Simulation summary

| formula | symmetry | theory | result |
|---|---|---|---|
| Fe2Ni3 | #139 | PBEsol | cell volume V 107.0 Å³; number of atoms in the cell 10; volume per atom 10.70 Å³ |
| AuPdZn2 | #225 | r2SCAN | cell volume V 235.5 Å³; number of formula units Z 4 |
| gamma-InSe | R3m | LDA | cell volume V (hexagonal axes) 338.7 Å³; number of atoms in the cell 12 |
| RbHgBiBrCl5 | #1 | PBEsol | cell volume V 307.8 Å³; number of formula units Z 1 |